Calculations on Th₃MoN₆ (No. 36) with DFT (r2SCAN) yield an energy above hull (E_hull) of 0.0 meV per atom, a cohesive energy of 6.85 eV/atom, a theoretical density of 9.04 g/cc and a formation energy E_f calculated with spin–orbit coupling (SOC) of -1.628 eV/atom.
Calculations on InAl₂P₃ (No. 9) with DFT (r2SCAN) yield an energy above hull (E_hull) of 3 meV per atom, a cohesive energy of 3.91 eV/atom and a theoretical density of 3.28 g/cc.
Calculations on POBr₃ (phosphorus oxybromide) (No. 62) with r2SCAN+rVV10 yield an energy above hull (E_hull) of 3 meV per atom, a cohesive energy of 3.02 eV/atom and a theoretical density of 3.49 g/cc. Experimentally, POBr3 (phase not stated) has a density of 3.342 g/cm³ (194 K).
Calculations on Na₂CrUS₄ (No. 10) with DFT (r2SCAN) yield an energy above hull (E_hull) of 50 meV per atom, a cohesive energy of 4.34 eV/atom and a theoretical density of 4.54 g/cc.